rhombohedral Al5 P3 Sb2 (R3m, #160) by LDA → computed band gap 0.16 eV
Hf4CoCu3 (Pmm2) by r2SCAN → computed band gap 0.00 eV
orthorhombic Na2 O4 Pu1 (Pbam, #55) by r2SCAN → effective mass of electrons 3.20 m₀
monoclinic Ge1 P1 Rh2 (P2₁/c, #14) by r2SCAN → cell volume per atom 14.4 Å³/atom
monoclinic Mg1 Mn1 Te4 (P2₁/c, #14) by r²SCAN+rVV10 → me* (14° from [101̄]) 0.83 m₀, electron effective mass along b 0.94 m₀, me* (14° from [101]) 1.3 m₀
triclinic Ni8 P2 Zn1 (P1̄, #2) by r2SCAN → electric field gradient (EFG) Vzz at zinc nuclei 6.60 ×10²¹ V/m², electric field gradient asymmetry η at the zinc nucleus 0.12, magnitude of the Zn quadrupole coupling constant 19.5 MHz, Zn NQR frequency ν_NQR (highest line) 5.83 MHz, electric field gradient (EFG) Vzz at phosphorus nuclei -1.96 ×10²¹ V/m², electric field gradient asymmetry η at the phosphorus nucleus 0.97
Ba2Ti4O9F2 (C2/m) by r2SCAN → total (electronic + ionic) dielectric constant 40.1
Cu2ZnSiTe3S (Cm), holes by HSE06 with spin–orbit coupling → S (600 K, doping 1e+18 cm⁻³) 529 μV/K, S (600 K, doping 1e+19 cm⁻³) 336 μV/K, S (600 K, doping 1e+20 cm⁻³) 180 μV/K, S (600 K, doping 1e+21 cm⁻³) 98 μV/K
Al2 Se1 Te1, ultrathin sheet by r2SCAN → ⟨dNN⟩ 2.513 angstrom, out-of-plane distance between the outermost atoms 5.555 angstrom, a 3.943 angstrom, b 22.88 angstrom, mean Te–neighbor distance (3 nearest neighbors) 2.668 angstrom, mean Se–neighbor distance (3 nearest neighbors) 2.476 angstrom
Sn2GeRuS4 (Cc) by r2SCAN → mass density 5.10 g/cc, signed distance to the hull of all other phases (positive above) 145 meV per atom, cohesive energy per atom 3.93 eV atom⁻¹
tetragonal O7 S3 Si2 Y4 (I4₁/amd, #141), Cr_{Y}, Wyckoff position 16g (0.17, 0.42, 0.88) by r²SCAN with HSE06 band edges → ZPL (h⁺ capture at q = -1) 1.85 eV, dFC (hole capture, initial charge state -1) 0.83 eV, average phonon energy ⟨ħω⟩ for hole trapping at a defect of charge -1 50 meV, S (Huang–Rhys, lower bound) for h⁺ capture at q = -1 16.5, classical activation energy for non-radiative capture of a hole by the defect with charge -1 0.31 eV, vertical emission energy for radiative hole capture by the -1 state 1.01 eV
monoclinic C₄H₄N₄O₂Zn (P2₁/c, #14) by r²SCAN+rVV10 → computed min. direct gap 5.30 eV